Calculated properties

Ba2Ga3Ge (Fmmm); DFT (r2SCAN); per-atom electron population of the occupied Ge(4s) states 1.4; barycentre of the filled part of the Ge 4s band referenced to the Fermi energy -8.45 eV; per-atom electron population of the occupied Ge(4p) states 3.3; barycentre of the filled part of the Ge 4p band referenced to the Fermi energy -2.29 eV
tetragonal Pt6La2SiB (I4mm); DFT (r2SCAN); per-atom electron population of the occupied La(5d) states 2.0; barycentre of the filled part of the La 5d band referenced to the Fermi energy -3.82 eV; per-atom electron population of the occupied La(4f) states 0.2; barycentre of the filled part of the La 4f band referenced to the Fermi energy -2.88 eV; per-atom electron population of the occupied Pt(5d) states 8.9; barycentre of the filled part of the Pt 5d band referenced to the Fermi energy -3.96 eV
monoclinic Gd4Li4Rb2S9 (C2/m); DFT (r2SCAN); per-atom electron population of the occupied Rb(4p) states 6.0; rubidium 4p band centre (filled states only, valence band top at zero) -9.82 eV; per-atom electron population of the occupied Gd(5d) states 1.8; per-atom electron population of the occupied Gd(4f) states 7.1; gadolinium 4f band centre (filled states only, valence band top at zero) -3.88 eV; per-atom electron population of the occupied S(3p) states 5.0
tetragonal Al8Cr4Yb (I4/mmm); DFT (r2SCAN); per-atom electron population of the occupied Al(3p) states 2.2; barycentre of the filled part of the Al 3p band referenced to the Fermi energy -3.49 eV
Zr6C2O3N (C2/m); DFT (r2SCAN); per-atom electron population of the occupied N(2p) states 4.1; barycentre of the filled part of the N 2p band referenced to the Fermi energy -5.59 eV
trigonal UPdCaO6 (P-31c); DFT (r2SCAN); per-atom electron population of the occupied O(2p) states 4.7; oxygen 2p band centre (filled states only, valence band top at zero) -2.59 eV
rhombohedral Al9Sr3Ba2 (R-3m); DFT (r2SCAN); per-atom electron population of the occupied Ba(5p) states 5.9; barycentre of the filled part of the Ba 5p band referenced to the Fermi energy -13.64 eV; per-atom electron population of the occupied Al(3p) states 2.5; barycentre of the filled part of the Al 3p band referenced to the Fermi energy -2.28 eV
paraelectric antimony sulphoiodide (Pnma); r2SCAN+rVV10; per-atom electron population of the occupied Sb(5s) states 1.9; antimony 5s band centre (filled states only, valence band top at zero) -7.91 eV; per-atom electron population of the occupied Sb(5p) states 2.4; per-atom electron population of the occupied S(3p) states 4.5; sulfur 3p band centre (filled states only, valence band top at zero) -2.56 eV; per-atom electron population of the occupied I(5p) states 5.3
monoclinic Tl2K3CsCl6 (C2/m); r2SCAN+rVV10; per-atom electron population of the occupied Tl(6p) states 0.7; per-atom electron population of the occupied Cl(3p) states 5.7; chlorine 3p band centre (filled states only, valence band top at zero) -1.26 eV
rhombohedral Ni2YSbO6 (R3); r2SCAN+U; per-atom electron population of the occupied Y(4d) states 1.2; yttrium 4d band centre (filled states only, valence band top at zero) -3.39 eV; per-atom electron population of the occupied Ni(3d) states 8.2; nickel 3d band centre (filled states only, valence band top at zero) -2.54 eV; per-atom electron population of the occupied Sb(5s) states 0.7; antimony 5s band centre (filled states only, valence band top at zero) -8.09 eV
tetragonal Sn4Zn3ScSr2 (P-4m2); DFT (r2SCAN); per-atom electron population of the occupied Sn(5p) states 3.7; barycentre of the filled part of the Sn 5p band referenced to the Fermi energy -2.71 eV
tetragonal Sn5In4Mg4 (I4/m); DFT (r2SCAN); per-atom electron population of the occupied In(5s) states 1.4; barycentre of the filled part of the In 5s band referenced to the Fermi energy -4.95 eV; per-atom electron population of the occupied In(5p) states 2.1; barycentre of the filled part of the In 5p band referenced to the Fermi energy -3.69 eV; per-atom electron population of the occupied Sn(5s) states 1.7; barycentre of the filled part of the Sn 5s band referenced to the Fermi energy -6.81 eV
monoclinic HgNaRbI4 (P21/m); r2SCAN+rVV10; per-atom electron population of the occupied Rb(4p) states 6.0; rubidium 4p band centre (filled states only, valence band top at zero) -10.22 eV; per-atom electron population of the occupied Hg(5d) states 10; mercury 5d band centre (filled states only, valence band top at zero) -6.11 eV; per-atom electron population of the occupied I(5p) states 5.6; iodine 5p band centre (filled states only, valence band top at zero) -1.25 eV
orthorhombic indium(II) selenide (Pnnm); r2SCAN+rVV10; per-atom electron population of the occupied In(5s) states 1.1; indium 5s band centre (filled states only, valence band top at zero) -5.22 eV; per-atom electron population of the occupied In(5p) states 1.6; per-atom electron population of the occupied Se(4p) states 4.5; selenium 4p band centre (filled states only, valence band top at zero) -2.61 eV
Co2Sn3 (P63/mmc); DFT (r2SCAN); per-atom electron population of the occupied Co(3d) states 8.0; barycentre of the filled part of the Co 3d band referenced to the Fermi energy -1.73 eV; per-atom electron population of the occupied Sn(5s) states 1.5; barycentre of the filled part of the Sn 5s band referenced to the Fermi energy -7.35 eV; per-atom electron population of the occupied Sn(5p) states 2.7; barycentre of the filled part of the Sn 5p band referenced to the Fermi energy -3.40 eV
monoclinic Ba2CdO6H6 (P21/c); DFT (r2SCAN); per-atom electron population of the occupied Ba(5p) states 5.9; barium 5p band centre (filled states only, valence band top at zero) -10.42 eV; per-atom electron population of the occupied Cd(4d) states 9.9; cadmium 4d band centre (filled states only, valence band top at zero) -6.03 eV; per-atom electron population of the occupied O(2p) states 5.2; oxygen 2p band centre (filled states only, valence band top at zero) -2.23 eV
monoclinic AuPdTeO6 (C2/c); DFT (r2SCAN); per-atom electron population of the occupied Te(5p) states 1.3; tellurium 5p band centre (filled states only, valence band top at zero) -6.56 eV; per-atom electron population of the occupied O(2p) states 4.9; oxygen 2p band centre (filled states only, valence band top at zero) -4.05 eV
monoclinic Ca2O2H2IBr (Cm); DFT (r2SCAN); per-atom electron population of the occupied O(2p) states 5.3; oxygen 2p band centre (filled states only, valence band top at zero) -3.03 eV; per-atom electron population of the occupied H(1s) states 0.3; hydrogen 1s band centre (filled states only, valence band top at zero) -5.72 eV; per-atom electron population of the occupied I(5p) states 5.7; iodine 5p band centre (filled states only, valence band top at zero) -1.26 eV
Ba2TmCu3O7 (Pmmm); DFT (r2SCAN); per-atom electron population of the occupied O(2p) states 5.1; barycentre of the filled part of the O 2p band referenced to the Fermi energy -2.78 eV
monoclinic CoY3Si3 (C2/m); DFT (r2SCAN); per-atom electron population of the occupied Y(4d) states 2.2; barycentre of the filled part of the Y 4d band referenced to the Fermi energy -2.29 eV; per-atom electron population of the occupied Co(3d) states 7.9; barycentre of the filled part of the Co 3d band referenced to the Fermi energy -1.99 eV; per-atom electron population of the occupied Si(3p) states 3.0; barycentre of the filled part of the Si 3p band referenced to the Fermi energy -2.93 eV
orthorhombic cesium vanadium trioxide (Pbcm); DFT (r2SCAN); per-atom electron population of the occupied Cs(5p) states 6.0; cesium 5p band centre (filled states only, valence band top at zero) -5.81 eV; per-atom electron population of the occupied V(3d) states 3.0; vanadium 3d band centre (filled states only, valence band top at zero) -2.65 eV; per-atom electron population of the occupied O(2p) states 4.8; oxygen 2p band centre (filled states only, valence band top at zero) -1.69 eV
trigonal W2VSe4S2 (P3m1); r2SCAN+rVV10; per-atom electron population of the occupied V(3d) states 3.7; barycentre of the filled part of the V 3d band referenced to the Fermi energy -2.81 eV; per-atom electron population of the occupied W(5d) states 5.0; barycentre of the filled part of the W 5d band referenced to the Fermi energy -2.95 eV; per-atom electron population of the occupied Se(4p) states 4.2; barycentre of the filled part of the Se 4p band referenced to the Fermi energy -3.49 eV
orthorhombic SrSbS3 (Pnma); DFT (r2SCAN); per-atom electron population of the occupied Sb(5s) states 1.7; barycentre of the filled part of the Sb 5s band referenced to the Fermi energy -9.32 eV; per-atom electron population of the occupied Sb(5p) states 2.4; per-atom electron population of the occupied S(3p) states 4.8; barycentre of the filled part of the S 3p band referenced to the Fermi energy -2.99 eV
Bi2NiMnO6 (C2/c); r2SCAN+U; per-atom electron population of the occupied Bi(6s) states 1.8; bismuth 6s band centre (filled states only, valence band top at zero) -8.42 eV; per-atom electron population of the occupied Bi(6p) states 1.3; bismuth 6p band centre (filled states only, valence band top at zero) -3.82 eV; per-atom electron population of the occupied Ni(3d) states 8.2; nickel 3d band centre (filled states only, valence band top at zero) -3.15 eV